First-principles data

According to r2SCAN, beta-FeP4 has a Pugh's ratio B/G of 1.16, a longitudinal acoustic velocity of 8.74 km/s, a sound velocity vT (shear mode) of 5.54 km/s, an average sound velocity of 6.09 km/s, a characteristic Debye temperature Θ of 744 K and a minimum lattice contribution to the thermal conductivity of 1.9 W/(m·K).
According to r2SCAN, ordered IrSn0.5Si0.5 (No. 59) (remark: metallic, and in good metals electrons carry most of the heat) has a Pugh's ratio B/G of 2.38, a longitudinal acoustic velocity of 4.81 km/s, a sound velocity vT (shear mode) of 2.50 km/s, an average sound velocity of 2.80 km/s, a characteristic Debye temperature Θ of 325 K and a minimum lattice contribution to the thermal conductivity of 0.83 W/(m·K).
According to r2SCAN+U, CaW2O6 (P1) (remark: metallic, and in good metals electrons carry most of the heat) has a Pugh's ratio B/G of 1.88, a longitudinal acoustic velocity of 6.16 km/s, a sound velocity vT (shear mode) of 3.43 km/s, an average sound velocity of 3.82 km/s, a characteristic Debye temperature Θ of 489 K and a minimum lattice contribution to the thermal conductivity of 1.3 W/(m·K).
At the r2SCAN level, SnHfCa2O6 (No. 14) shows a Pugh's ratio B/G of 1.77, a longitudinal acoustic velocity of 6.88 km/s, a sound velocity vT (shear mode) of 3.91 km/s, an average sound velocity of 4.34 km/s, a characteristic Debye temperature Θ of 557 K and a minimum lattice contribution to the thermal conductivity of 1.5 W/(m·K).
According to r2SCAN, LaCuAl4 (Cmcm) (remark: metallic, and in good metals electrons carry most of the heat) has a Pugh's ratio B/G of 1.40, a longitudinal acoustic velocity of 5.95 km/s, a sound velocity vT (shear mode) of 3.60 km/s, an average sound velocity of 3.98 km/s, a characteristic Debye temperature Θ of 446 K and a minimum lattice contribution to the thermal conductivity of 1.0 W/(m·K).
At the r2SCAN level, Sc6CoSb2 (P-62m) (remark: metallic, and in good metals electrons carry most of the heat) shows a Pugh's ratio B/G of 1.68, a longitudinal acoustic velocity of 5.39 km/s, a sound velocity vT (shear mode) of 3.11 km/s, an average sound velocity of 3.45 km/s, a characteristic Debye temperature Θ of 367 K and a minimum lattice contribution to the thermal conductivity of 0.82 W/(m·K).
At the r2SCAN level, YMg2Cr3S8 (R-3m) shows a Pugh's ratio B/G of 2.49, a longitudinal acoustic velocity of 6.08 km/s, a sound velocity vT (shear mode) of 3.11 km/s, an average sound velocity of 3.49 km/s, a characteristic Debye temperature Θ of 381 K and a minimum lattice contribution to the thermal conductivity of 0.92 W/(m·K).
According to r2SCAN, RhCo4Hf (No. 216) (remark: metallic, and in good metals electrons carry most of the heat) has a Pugh's ratio B/G of 2.68, a longitudinal acoustic velocity of 5.27 km/s, a sound velocity vT (shear mode) of 2.63 km/s, an average sound velocity of 2.95 km/s, a characteristic Debye temperature Θ of 376 K and a minimum lattice contribution to the thermal conductivity of 1.1 W/(m·K).
According to r2SCAN, Mg2PtBi (P4/mmm) (remark: metallic, and in good metals electrons carry most of the heat) has a Pugh's ratio B/G of 9.66, a longitudinal acoustic velocity of 2.86 km/s, a sound velocity vT (shear mode) of 0.86 km/s, an average sound velocity of 0.98 km/s, a characteristic Debye temperature Θ of 106 K and a minimum lattice contribution to the thermal conductivity of 0.33 W/(m·K).
At the r2SCAN level, Sm2O2Se (No. 164) shows a Pugh's ratio B/G of 1.84, a longitudinal acoustic velocity of 5.17 km/s, a sound velocity vT (shear mode) of 2.90 km/s, an average sound velocity of 3.23 km/s, a characteristic Debye temperature Θ of 363 K and a minimum lattice contribution to the thermal conductivity of 0.87 W/(m·K).
At the r2SCAN level, GaFeLa3S7 (No. 173) shows a Pugh's ratio B/G of 2.28, a longitudinal acoustic velocity of 4.50 km/s, a sound velocity vT (shear mode) of 2.36 km/s, an average sound velocity of 2.64 km/s, a characteristic Debye temperature Θ of 277 K and a minimum lattice contribution to the thermal conductivity of 0.64 W/(m·K).
At the r2SCAN level, CoMnSi2 (No. 123) (remark: metallic, and in good metals electrons carry most of the heat) shows a Pugh's ratio B/G of 1.98, a longitudinal acoustic velocity of 7.87 km/s, a sound velocity vT (shear mode) of 4.32 km/s, an average sound velocity of 4.82 km/s, a characteristic Debye temperature Θ of 658 K and a minimum lattice contribution to the thermal conductivity of 1.9 W/(m·K).
According to r2SCAN+rVV10, BiMgLa2 (No. 123) (remark: metallic, and in good metals electrons carry most of the heat) has a Pugh's ratio B/G of 1.54, a longitudinal acoustic velocity of 3.57 km/s, a sound velocity vT (shear mode) of 2.10 km/s, an average sound velocity of 2.33 km/s, a characteristic Debye temperature Θ of 220 K and a minimum lattice contribution to the thermal conductivity of 0.43 W/(m·K).
At the r2SCAN level, InNb6Sb (No. 200) (remark: metallic, and in good metals electrons carry most of the heat) shows a Pugh's ratio B/G of 3.65, a longitudinal acoustic velocity of 5.10 km/s, a sound velocity vT (shear mode) of 2.29 km/s, an average sound velocity of 2.58 km/s, a characteristic Debye temperature Θ of 290 K and a minimum lattice contribution to the thermal conductivity of 0.77 W/(m·K).
According to r2SCAN+U, Cu2V6O15 (P-1) (remark: metallic, and in good metals electrons carry most of the heat) has a Pugh's ratio B/G of 2.18, a longitudinal acoustic velocity of 6.04 km/s, a sound velocity vT (shear mode) of 3.22 km/s, an average sound velocity of 3.60 km/s, a characteristic Debye temperature Θ of 473 K and a minimum lattice contribution to the thermal conductivity of 1.4 W/(m·K).
According to r2SCAN+U, FeCu2SbO6 (No. 1) has a Pugh's ratio B/G of 2.57, a longitudinal acoustic velocity of 6.56 km/s, a sound velocity vT (shear mode) of 3.32 km/s, an average sound velocity of 3.73 km/s, a characteristic Debye temperature Θ of 505 K and a minimum lattice contribution to the thermal conductivity of 1.5 W/(m·K).
According to r2SCAN+rVV10, VCu2Se4 (No. 111) (remark: metallic, and in good metals electrons carry most of the heat) has a Pugh's ratio B/G of 2.24, a longitudinal acoustic velocity of 2.91 km/s, a sound velocity vT (shear mode) of 1.54 km/s, an average sound velocity of 1.72 km/s, a characteristic Debye temperature Θ of 181 K and a minimum lattice contribution to the thermal conductivity of 0.41 W/(m·K).
At the r2SCAN level, Pt2Pd2W (No. 12) (remark: metallic, and in good metals electrons carry most of the heat) shows a Pugh's ratio B/G of 2.54, a longitudinal acoustic velocity of 4.79 km/s, a sound velocity vT (shear mode) of 2.43 km/s, an average sound velocity of 2.73 km/s, a characteristic Debye temperature Θ of 329 K and a minimum lattice contribution to the thermal conductivity of 0.88 W/(m·K).
At the r2SCAN+rVV10 level, Ag2HgSnSeS3 (Cm) shows a Pugh's ratio B/G of 4.10, a longitudinal acoustic velocity of 3.37 km/s, a sound velocity vT (shear mode) of 1.45 km/s, an average sound velocity of 1.63 km/s, a characteristic Debye temperature Θ of 166 K and a minimum lattice contribution to the thermal conductivity of 0.41 W/(m·K).
At the r2SCAN+rVV10 level, C13H8Cu2N3O4 (No. 9) shows a Pugh's ratio B/G of 3.06, a longitudinal acoustic velocity of 5.06 km/s, a sound velocity vT (shear mode) of 2.41 km/s, an average sound velocity of 2.72 km/s, a characteristic Debye temperature Θ of 368 K and a minimum lattice contribution to the thermal conductivity of 1.1 W/(m·K).
According to r2SCAN+U, Ni11Zn2O13 (No. 71) has a Pugh's ratio B/G of 2.06, a longitudinal acoustic velocity of 7.12 km/s, a sound velocity vT (shear mode) of 3.87 km/s, an average sound velocity of 4.32 km/s, a characteristic Debye temperature Θ of 612 K and a minimum lattice contribution to the thermal conductivity of 1.9 W/(m·K).
At the r2SCAN level, Ru4Er3Ge13 (No. 223) (remark: metallic, and in good metals electrons carry most of the heat) shows a Pugh's ratio B/G of 2.00, a longitudinal acoustic velocity of 4.88 km/s, a sound velocity vT (shear mode) of 2.67 km/s, an average sound velocity of 2.98 km/s, a characteristic Debye temperature Θ of 339 K and a minimum lattice contribution to the thermal conductivity of 0.83 W/(m·K).
At the r2SCAN+U level, Ni5Sb(PO4)6 (R3) shows a Pugh's ratio B/G of 2.07, a longitudinal acoustic velocity of 6.71 km/s, a sound velocity vT (shear mode) of 3.63 km/s, an average sound velocity of 4.05 km/s, a characteristic Debye temperature Θ of 528 K and a minimum lattice contribution to the thermal conductivity of 1.5 W/(m·K).
According to r2SCAN+rVV10, AgTeSe2 (P4/mmm) (remark: metallic, and in good metals electrons carry most of the heat) has a Pugh's ratio B/G of 3.54, a longitudinal acoustic velocity of 3.78 km/s, a sound velocity vT (shear mode) of 1.71 km/s, an average sound velocity of 1.93 km/s, a characteristic Debye temperature Θ of 201 K and a minimum lattice contribution to the thermal conductivity of 0.49 W/(m·K).